CoNi₂Ti₃ (space group P3̄m1) by r2SCAN + spin-orbit coupling → μ_orb of Co (spins ∥ c) 0.045 μB, orbital magnetic moment of cobalt with spins along the a axis 0.045 μB
GeK₂Mg (space group Cmcm) by r2SCANh → calculated energy gap 0.46 eV
B₃Ca₄LiN₆ (space group Im3̄m), electron carriers by HSE06 + spin-orbit coupling → 300 K Seebeck coefficient when doped to 1e+18 carriers per cubic centimeter -378 uV/K, 300 K Seebeck coefficient when doped to 1e+19 carriers per cubic centimeter -189 uV/K, 300 K Seebeck coefficient when doped to 1e+20 carriers per cubic centimeter -57 uV/K
Ca3BiP (space group Pmmn) by r2SCAN+rVV10 shifted to the HSE06 gap → long-wavelength refractive index 3.01, high-frequency dielectric constant ε∞ 9.09, index of refraction n for 589 nm light 3.95, optical anisotropy Δn in the long-wavelength limit 0.156, birefringence (λ = 589 nm) 0.661, lowest photon energy with direct absorption coefficient α_dir ≥ 1 μm⁻¹ 1.50 eV
a-Ta₁₄.₂Ti₁₁.₈Ge₅O₆₉ by r2SCAN+rVV10 (remark: a learned potential made the glass) → mass per unit volume 5.76 g/cc
6R-CaGe2 (space group R-3m), holes by HSE06 + spin-orbit coupling → 300 K Seebeck coefficient when doped to 1e+18 carriers per cubic centimeter -41 uV/K, 300 K Seebeck coefficient when doped to 1e+19 carriers per cubic centimeter -41 uV/K, 300 K Seebeck coefficient when doped to 1e+20 carriers per cubic centimeter -37 uV/K
INaPbS (space group R3m) by r2SCAN+rVV10 → absolute value of the nuclear quadrupole coupling constant of iodine 262 MHz, position of the highest-frequency peak in the iodine NQR spectrum 78.7 MHz
B₂ReTi (space group Amm2) by HSEsol (remark: without LO-TO splitting) → ω_max(Γ) 708 1/cm